Calculated properties

Q: What does r2SCAN+rVV10 give for Ba3GaN3 [P21/c, No. 14]?
A: The cell volume (Z = 4) is 551.3 Å³.